Computed values

| Compound | Symmetry | Method | Result |
|---|---|---|---|
| WMo3Te2Se4S2 | P3m1 | r²SCAN+rVV10 | states at the Fermi level per eV per atom of its element (W 5d) 0.079; states at the Fermi level per eV per atom of its element (Mo 4d) 0.062; states at the Fermi level per eV per atom of its element (Te 5s) 0.00; states at the Fermi level per eV per atom of its element (Te 5p) 0.21; states at the Fermi level per eV per atom of its element (Se 4p) 0.00; states at the Fermi level per eV per atom of its element (S 3p) 0.011 |
| Ca2Ni7ZnAs3 | I-4m2, no. 119 | r²SCAN | states at the Fermi level per eV per atom of its element (Ca 3d) 0.17; states at the Fermi level per eV per atom of its element (Ni 3d) 0.73; states at the Fermi level per eV per atom of its element (Zn 3d) 0.008; states at the Fermi level per eV per atom of its element (As 4s) 0.014; states at the Fermi level per eV per atom of its element (As 4p) 0.37 |
| Pd6BiSb | Pmma | r²SCAN | states at the Fermi level per eV per atom of its element (Pd 4d) 0.39; states at the Fermi level per eV per atom of its element (Bi 6s) 0.13; states at the Fermi level per eV per atom of its element (Bi 6p) 0.47; states at the Fermi level per eV per atom of its element (Sb 5s) 0.17; states at the Fermi level per eV per atom of its element (Sb 5p) 0.49 |
| Hf3Fe2Zn3 | P-62m | r²SCAN | states at the Fermi level per eV per atom of its element (Hf 5d) 0.68; states at the Fermi level per eV per atom of its element (Fe 3d) 0.62; states at the Fermi level per eV per atom of its element (Zn 3d) 0.010 |
| YHfPt2 | P21/m, no. 11 | r²SCAN | states at the Fermi level per eV per atom of its element (Y 4d) 0.48; states at the Fermi level per eV per atom of its element (Hf 5d) 0.53; states at the Fermi level per eV per atom of its element (Pt 5d) 0.13 |
| YFe3Ga2 | P6/mmm | r²SCAN | states at the Fermi level per eV per atom of its element (Y 4d) 0.37; states at the Fermi level per eV per atom of its element (Fe 3d) 0.69; states at the Fermi level per eV per atom of its element (Ga 4s) 0.016; states at the Fermi level per eV per atom of its element (Ga 4p) 0.19 |
| Ni3Rh3Cu | P63/m, no. 176 | r²SCAN | states at the Fermi level per eV per atom of its element (Ni 3d) 1.36; states at the Fermi level per eV per atom of its element (Rh 4d) 0.97; states at the Fermi level per eV per atom of its element (Cu 3d) 0.34 |
| FrAu | Cmcm, no. 63 | r²SCAN | states at the Fermi level per eV per atom of its element (Au 5d) 0.001 |
| Zr6SnBi | Amm2, no. 38 | r²SCAN | states at the Fermi level per eV per atom of its element (Zr 4d) 0.76; states at the Fermi level per eV per atom of its element (Sn 5s) 0.011; states at the Fermi level per eV per atom of its element (Sn 5p) 0.19; states at the Fermi level per eV per atom of its element (Bi 6s) 0.010; states at the Fermi level per eV per atom of its element (Bi 6p) 0.13 |
| Zr6PtC4 | Cmcm, no. 63 | r²SCAN | states at the Fermi level per eV per atom of its element (Zr 4d) 0.37; states at the Fermi level per eV per atom of its element (Pt 5d) 0.18; states at the Fermi level per eV per atom of its element (C 2p) 0.094 |
| Hf10NbAlSb4 | I422, no. 97 | r²SCAN | states at the Fermi level per eV per atom of its element (Hf 5d) 0.94; states at the Fermi level per eV per atom of its element (Nb 4d) 0.86; states at the Fermi level per eV per atom of its element (Al 3p) 0.28; states at the Fermi level per eV per atom of its element (Sb 5s) 0.018; states at the Fermi level per eV per atom of its element (Sb 5p) 0.11 |
| VCo8 | I4/mmm, no. 139 | r²SCAN | states at the Fermi level per eV per atom of its element (V 3d) 0.61; states at the Fermi level per eV per atom of its element (Co 3d) 0.57 |
| Ba2Pd3InGa4 | P-4m2, no. 115 | r²SCAN | states at the Fermi level per eV per atom of its element (Ba 5d) 0.74; states at the Fermi level per eV per atom of its element (Pd 4d) 0.30; states at the Fermi level per eV per atom of its element (In 5s) 0.025; states at the Fermi level per eV per atom of its element (In 5p) 0.39; states at the Fermi level per eV per atom of its element (Ga 4s) 0.055; states at the Fermi level per eV per atom of its element (Ga 4p) 0.84 |
| La2YGa4 | Immm, no. 71 | r²SCAN | states at the Fermi level per eV per atom of its element (La 5d) 1.14; states at the Fermi level per eV per atom of its element (La 4f) 0.081; states at the Fermi level per eV per atom of its element (Y 4d) 0.83; states at the Fermi level per eV per atom of its element (Ga 4s) 0.014; states at the Fermi level per eV per atom of its element (Ga 4p) 0.32 |
| Ba3Ag4Ge2 | C2/m | r²SCAN | states at the Fermi level per eV per atom of its element (Ba 5d) 0.37; states at the Fermi level per eV per atom of its element (Ag 4d) 0.058; states at the Fermi level per eV per atom of its element (Ge 4s) 0.023; states at the Fermi level per eV per atom of its element (Ge 4p) 1.10 |
| CaRuIrB2 | I-4m2, no. 119 | r²SCAN | states at the Fermi level per eV per atom of its element (Ca 3d) 0.21; states at the Fermi level per eV per atom of its element (Ru 4d) 0.45; states at the Fermi level per eV per atom of its element (Ir 5d) 0.27; states at the Fermi level per eV per atom of its element (B 2p) 0.18 |
| CdPdRh2O6 | Cmmm, no. 65 | r²SCAN | states at the Fermi level per eV per atom of its element (Cd 4d) 0.021; states at the Fermi level per eV per atom of its element (Pd 4d) 0.49; states at the Fermi level per eV per atom of its element (Rh 4d) 1.04; states at the Fermi level per eV per atom of its element (O 2p) 0.28 |
| La3MgZn | Cmcm, no. 63 | r²SCAN | states at the Fermi level per eV per atom of its element (La 5d) 1.01; states at the Fermi level per eV per atom of its element (La 4f) 0.11; states at the Fermi level per eV per atom of its element (Zn 3d) 0.011 |
| GdOs2GeSi | I4mm, no. 107 | r²SCAN | states at the Fermi level per eV per atom of its element (Gd 5d) 0.55; states at the Fermi level per eV per atom of its element (Gd 4f) 0.038; states at the Fermi level per eV per atom of its element (Os 5d) 0.80; states at the Fermi level per eV per atom of its element (Ge 4s) 0.025; states at the Fermi level per eV per atom of its element (Ge 4p) 0.16; states at the Fermi level per eV per atom of its element (Si 3p) 0.13 |
| La6As3P2O | C2/m, no. 12 | r²SCAN+rVV10 | states at the Fermi level per eV per atom of its element (La 5d) 0.30; states at the Fermi level per eV per atom of its element (La 4f) 0.038; states at the Fermi level per eV per atom of its element (As 4s) 0.001; states at the Fermi level per eV per atom of its element (As 4p) 0.063; states at the Fermi level per eV per atom of its element (P 3p) 0.061; states at the Fermi level per eV per atom of its element (O 2p) 0.026 |
| CuRuO4 | Pnc2, no. 30 | r²SCAN+U | states at the Fermi level per eV per atom of its element (Cu 3d) 0.27; states at the Fermi level per eV per atom of its element (Ru 4d) 0.72; states at the Fermi level per eV per atom of its element (O 2p) 0.28 |
| HfTi5Fe6 | Cmmm, no. 65 | r²SCAN | states at the Fermi level per eV per atom of its element (Hf 5d) 0.11; states at the Fermi level per eV per atom of its element (Ti 3d) 0.16; states at the Fermi level per eV per atom of its element (Fe 3d) 0.11 |
| Ba2Ir4Sn3Sb | P-4m2, no. 115 | r²SCAN | states at the Fermi level per eV per atom of its element (Ba 5d) 0.50; states at the Fermi level per eV per atom of its element (Ir 5d) 0.52; states at the Fermi level per eV per atom of its element (Sn 5s) 0.052; states at the Fermi level per eV per atom of its element (Sn 5p) 0.36; states at the Fermi level per eV per atom of its element (Sb 5s) 0.025; states at the Fermi level per eV per atom of its element (Sb 5p) 0.56 |
| Ba2Pd4Sn3 | Cmce, no. 64 | r²SCAN | states at the Fermi level per eV per atom of its element (Ba 5d) 0.50; states at the Fermi level per eV per atom of its element (Pd 4d) 0.29; states at the Fermi level per eV per atom of its element (Sn 5s) 0.069; states at the Fermi level per eV per atom of its element (Sn 5p) 0.70 |